crystal	space group	system	method	result
As1 B2 N1	#115	under biaxial strain of +2% in the (100) plane	GFN1-xTB (tight binding)	elastic strain energy 12.25 meV per atom; average in-plane stress (σ_xx + σ_yy)/2 (tensile > 0) 9.846 GPa
lutetium monotelluride	#194	-	r2SCAN+rVV10, from the optical spectrum	Drude plasma energy ħω_p 3.67 eV